Formula  Symmetry  Functional  Result
Tc<sub>5</sub>Si<sub>3</sub>  #140  GGA-PBEsol  unit cell volume 421.1 Å³; number of formula units Z 4
Bi6WO12  R-3  r2SCAN+rVV10  unit cell volume (hexagonal axes) 866.4 Å³; number of atoms in the cell 57
SiGe<sub>3</sub>O<sub>8</sub>  #115  rigid-ion Morse (force field)  unit cell volume (12 atoms) 237.8 Å³
EuSi<sub>6</sub>ON<sub>8</sub>  #44  r²SCAN  unit cell volume (32 atoms) 380.5 Å³
Rh<sub>2</sub>Ga<sub>2</sub>Ge  #164  r²SCAN  unit cell volume 77.49 Å³; number of atoms in the cell 5
Nb<sub>2</sub>V<sub>2</sub>O<sub>7</sub>F<sub>5</sub>  #1  r2SCAN+rVV10  unit cell volume 215.7 Å³; number of formula units Z 1
CaWO4  I41/a  GGA-PBEsol  unit cell volume (24 atoms) 306.6 Å³; volume per atom 12.77 Å³
Hf<sub>2</sub>S<sub>4</sub>Br<sub>3</sub>Cl  #1  BEEF-vdW  unit cell volume 276.8 Å³; number of formula units Z 1
CoNi  #129  DFT-LDA  unit cell volume (Z = 2) 40.14 Å³
NaPb<sub>2</sub>IO<sub>6</sub>  #14  r2SCAN+rVV10  unit cell volume (20 atoms) 274.8 Å³; volume per atom 13.74 Å³
Hg<sub>4</sub>ZnTe<sub>5</sub>  #166  vdW-DF-C09  unit cell volume (hexagonal axes) 797.6 Å³; number of atoms in the cell 30
CuFeGa<sub>2</sub>Te<sub>4</sub>  #156  r2SCAN+rVV10  unit cell volume (8 atoms) 222.4 Å³
tetragonal Ge$_2$PbSSeTe  I4mm, #107  GGA-PBEsol  unit cell volume (12 atoms) 298.5 Å³; volume per atom 24.88 Å³
Se2F  C2/m  rev-vdW-DF2  unit cell volume (Z = 4) 237.7 Å³
In3GaP4  Pmm2  r²SCAN  unit cell volume 194.3 Å³; number of formula units Z 1
LaPtSb  #216  MACE-MPA-0+D3(BJ) (machine-learned potential)  unit cell volume 306.7 Å³; number of atoms in the cell 12; volume per atom 25.56 Å³
PdFeCo<sub>6</sub>  #65  GGA-PBEsol  unit cell volume (Z = 2) 178.0 Å³
Ba<sub>3</sub>CaRu<sub>2</sub>S<sub>9</sub>  #164  MACE-MPA-0 (machine-learned potential)  unit cell volume 365.5 Å³; number of atoms in the cell 15
Ca<sub>2</sub>Ga<sub>2</sub>As<sub>2</sub>S  #164  r²SCAN  unit cell volume 160.7 Å³; number of atoms in the cell 7
Be  #194  CHGNet 0.3.0 (machine-learned potential)  unit cell volume 16.17 Å³; number of atoms in the cell 2; volume per atom 8.087 Å³
Ga<sub>2</sub>BAsSb<sub>2</sub>  #156  GGA-PBEsol  unit cell volume (6 atoms) 137.9 Å³
Na4ZnTeO6  C2/m  HSE  unit cell volume (24 atoms) 286.1 Å³
Hf<sub>2</sub>FeIn  #123  SG4  unit cell volume 72.21 Å³; number of atoms in the cell 4
NbIrCoAl  F-43m  HSE  unit cell volume (Z = 4) 229.7 Å³
Y<sub>4</sub>Co<sub>2</sub>InGa<sub>3</sub>  #8  PET-OMat-S (machine-learned potential)  unit cell volume 426.4 Å³; number of formula units Z 2
K2S3  Cmc21  PET-MAD-S 1.6 (machine-learned potential)  unit cell volume (20 atoms) 545.1 Å³; volume per atom 27.25 Å³
Nb<sub>5</sub>Cr  #65  r2SCAN+rVV10  unit cell volume (Z = 2) 201.9 Å³; volume per atom 16.82 Å³
CaZr<sub>2</sub>O<sub>5</sub>  #15  r²SCAN  unit cell volume (32 atoms) 416.0 Å³
MnCoPdAu<sub>6</sub>  #8  GGA-PBEsol  unit cell volume 283.3 Å³; number of formula units Z 2
GaAlSb<sub>2</sub>  #115  GGA-PBEsol  unit cell volume 231.6 Å³; number of atoms in the cell 8; volume per atom 28.95 Å³
NaRhSe<sub>2</sub>  #164  PET-OMat-S (machine-learned potential)  unit cell volume (Z = 1) 84.07 Å³
Mg<sub>2</sub>Ge<sub>3</sub>  #58  GGA-PBEsol  unit cell volume 205.1 Å³; number of atoms in the cell 10